Calculated properties

[r²SCAN+rVV10 with HSE06 band edges] Sn₂TeSe₆ [No. 12], point defect F_Se, site 4i at 0.17 0 0.09, in the growth that favours it most (remark: further charges may be stable): defect formation energy E^f for a mid-gap Fermi level = 0.57 eV
[r2SCAN] Zn₀.₃₆₄Cd₀.₆₃₆S [No. 216], random alloy: enthalpy of formation = -0.86 eV/atom